DFT results

According to r²SCAN+rVV10, Sc2RuCd in Pm-3m has a ρ of 6.76 g cm⁻³, a crystal binding energy relative to isolated atoms of 4.61 eV atom⁻¹ and a DOS at the Fermi level of 0.514 per eV per atom.
At the DFT (r2SCAN) level, FeCo4Ni7 in P4/mmm shows a ρ of 9.09 g cm⁻³, a decomposition energy ΔE<sub>d</sub> (compound minus competing phases) of 15 meV atom⁻¹, a crystal binding energy relative to isolated atoms of 4.72 eV atom⁻¹ and a DOS at the Fermi level of 0.71 per eV per atom.
According to r²SCAN+U, CrTiSbO<sub>6</sub> in P4<sub>2</sub>nm, no. 102 has a ρ of 5.47 g cm⁻³ and a decomposition energy ΔE<sub>d</sub> (compound minus competing phases) of 2 meV atom⁻¹.
At the DFT (r2SCAN) level, Ti<sub>39</sub>W<sub>29</sub>Zr<sub>32</sub> glass (remark: a learned potential made the glass; some cells are partly ordered) shows a mass density of 8.94 g cm⁻³.
According to DFT (r2SCAN), amorphous N<sub>22</sub>Ni<sub>50</sub>Ti<sub>28</sub> (remark: a learned potential made the glass; the alloy has partly unmixed; some cells are partly ordered) has a mass density of 6.82 g cm⁻³.
According to DFT (r2SCAN), Cu<sub>22</sub>Si<sub>7</sub> in Fm-3m, no. 225 has a ρ of 7.35 g cm⁻³, a decomposition energy ΔE<sub>d</sub> (compound minus competing phases) of 80 meV atom⁻¹, a crystal binding energy relative to isolated atoms of 4.08 eV atom⁻¹ and a DOS at the Fermi level of 0.27 per eV per atom.
According to DFT (r2SCAN), Mo<sub>32</sub>Ni<sub>50</sub>W<sub>18</sub> glass (remark: a learned potential made the glass; some cells are partly ordered) has a mass density of 11.7 g cm⁻³.
According to r²SCAN+rVV10, In16O19F5 in P1 has a ρ of 6.74 g cm⁻³, a decomposition energy ΔE<sub>d</sub> (compound minus competing phases) of 134 meV atom⁻¹, a crystal binding energy relative to isolated atoms of 4.39 eV atom⁻¹ and a DOS at the Fermi level of 0.11 per eV per atom.
According to r²SCAN+rVV10, Sr<sub>2</sub>Ag<sub>4</sub>GeSb<sub>3</sub> in P-4m2, no. 115 has a ρ of 7.05 g cm⁻³.
According to vdW-DF-cx, Nb<sub>3</sub>Te<sub>2</sub> in I4/mmm, no. 139 has a ρ of 8.08 g cm⁻³, a decomposition energy ΔE<sub>d</sub> (compound minus competing phases) of -2 meV atom⁻¹ and a DOS at the Fermi level of 0.52 per eV per atom.
According to DFT (r2SCAN), Zr<sub>3</sub>Ga in Pm-3n, no. 223 has a ρ of 6.855 g cm⁻³, a mean nearest-neighbour (NN) spacing of 2.831 Å, an a of 5.500 Å and an average Zr-site bond length (14 nearest neighbors) of 3.196 Å.
According to r²SCAN+rVV10, amorphous Al<sub>0.7</sub>Sr<sub>0.3</sub>O<sub>1.35</sub> (remark: a learned potential made the glass) has a mass density of 3.541 g cm⁻³, a Young's modulus of elasticity of 100.417 GPa, an average cation coordination number of 5.051, an average bond length of 2.115 Å and an energy of formation of -3.261 eV atom⁻¹.
According to DFT (r2SCAN), LaPdAs in P6<sub>3</sub>/mmc, no. 194 has a ρ of 7.89 g cm⁻³, a decomposition energy ΔE<sub>d</sub> (compound minus competing phases) of -51 meV atom⁻¹, a crystal binding energy relative to isolated atoms of 5.03 eV atom⁻¹ and a DOS at the Fermi level of 0.11 per eV per atom.
At the DFT (r2SCAN) level, Ti3AsO2 in P-3m1 shows a ρ of 5.813 g cm⁻³, a mean nearest-neighbour (NN) spacing of 2.224 Å, an a of 3.199 Å, a unit cell dimension c of 8.073 Å and an average As-site bond length (6 nearest neighbors) of 2.594 Å.
At the r²SCAN+rVV10 level, CdInBiTe in Cmmm, no. 65 shows a ρ of 6.11 g cm⁻³, a decomposition energy ΔE<sub>d</sub> (compound minus competing phases) of 117 meV atom⁻¹, a crystal binding energy relative to isolated atoms of 2.42 eV atom⁻¹ and a DOS at the Fermi level of 0.00 per eV per atom.
At the r²SCAN+rVV10 level, amorphous 44.7Bi2O3·37.4ZrO2·17.9Ta2O5 (remark: a learned potential made the glass) shows a mass density of 7.85 g cm⁻³.